DFT results

crystal, symmetry, method, result
monoclinic Fe4V3NbTa4, "P2/m, no. 10", HSE06, cell volume V (12 atoms) 167.9 Å³
hexagonal Sn2Sr, "P6/mmm, no. 191", SCAN, volume of the unit cell 97.56 Å³; number of atoms in the cell 3; volume per atom 32.52 Å³
trigonal RhInTeO6, "P-31c, no. 163", r2SCAN, volume of the unit cell 210.6 Å³; number of atoms in the cell 18
Y2CuAuSi2, P-6m2, r2SCAN, conventional cell volume 118.6 Å³; number of atoms in the cell 6
MgB12H9, C2, r2SCANh, unit cell volume 1040 Å³; number of formula units Z 4
monoclinic AlBSe3, "Cc, no. 9", r2SCAN+rVV10, volume of the conventional unit cell (Z = 4) 401.8 Å³
monoclinic Pt3Li4O8, "C2/m, no. 12", r2SCAN, unit cell volume (Z = 2) 308.4 Å³
trigonal Ti2HfC3, "P-3m1, no. 164", revTPSS, unit-cell volume 65.22 Å³; number of atoms in the cell 6
In2Ge, P21/m, r2SCAN, volume of the unit cell (72 atoms) 1828 Å³
Ca4Au4As3P, Fmm2, r2SCAN+SOC, cell volume 1065 Å³; number of atoms in the cell 48
monoclinic TiHfS2Se2, "Cm, no. 8", PBE+D3(BJ), volume of the unit cell (12 atoms) 254.4 Å³; volume per atom 21.20 Å³
BaSrCo4P8, P4/mmm, optB86b-vdW, conventional cell volume 236.6 Å³; number of formula units Z 1; volume per atom 16.90 Å³
tetragonal GaCu2AsSe4, "I-42m, no. 121", r2SCAN, unit cell volume 369.1 Å³; number of atoms in the cell 16
rock-salt BP, -, PBE+D3, unit-cell volume (8 atoms) 78.69 Å³; volume per atom 9.837 Å³
ZrCu6Al, P4/mmm, r2SCAN, cell volume (Z = 1) 106.8 Å³; volume per atom 13.35 Å³
trigonal Bi2Th3As, "P-3m1, no. 164", r2SCAN+rVV10, volume of the unit cell (Z = 1) 187.9 Å³
tetragonal SnAlRu2, "P4/mmm, no. 123", PET-OMAD-S (machine-learned potential), volume of the conventional unit cell 58.85 Å³; number of formula units Z 1; volume per atom 14.71 Å³
cubic PbCuLi2, "F-43m, no. 216", PBEsol, volume of the conventional unit cell (16 atoms) 256.4 Å³; volume per atom 16.02 Å³
orthorhombic PdCoTi4, "Cmmm, no. 65", HSE06, volume of the conventional unit cell (12 atoms) 179.6 Å³
orthorhombic AgLiF2, "Pmn21, no. 31", PBE, unit cell volume 108.3 Å³; number of atoms in the cell 8
cubic Fe3CrTe4, "P-43m, no. 215", PBEsol, unit cell volume (Z = 1) 180.3 Å³
CuAu-ordered CuInS2, P-4m2, PBEsol, unit cell volume 83.16 Å³; number of atoms in the cell 4
orthorhombic VAgK2S4, "Fddd, no. 70", revTPSS, volume of the conventional unit cell (Z = 8) 1703 Å³; volume per atom 26.61 Å³
hexagonal Sn3Ta6C4, "P-6m2, no. 187", r2SCAN, cell volume (Z = 1) 203.3 Å³
monoclinic Ru2TaZrSi2, "Pm, no. 6", r2SCAN, cell volume V 273.6 Å³; number of atoms in the cell 18
orthorhombic AgAlMo5Ti, "Pmm2, no. 25", PBEsol, cell volume 122.4 Å³; number of atoms in the cell 8; volume per atom 15.30 Å³
orthorhombic AlIn2N3, "Cmc21, no. 36", r2SCANh, cell volume (24 atoms) 323.3 Å³
trigonal K3H2Cl, "P-3m1, no. 164", HSE06, volume of the conventional unit cell 156.8 Å³; number of formula units Z 1
monoclinic PtVSe2Te2, "P2/m, no. 10", rev-vdW-DF2, unit cell volume 141.6 Å³; number of atoms in the cell 6; volume per atom 23.61 Å³
rhombohedral GaCdSbSe, "R3m, no. 160", r2SCAN, "cell volume (hexagonal axes, Z = 3) 346.4 Å³; volume per atom 28.87 Å³"
skutterudite Os4YP12, -, MACE-MPA-0 (machine-learned potential), unit cell volume (34 atoms) 528.7 Å³
beta-InSe, -, r2SCAN+D4, unit cell volume (Z = 4) 239.6 Å³; volume per atom 29.95 Å³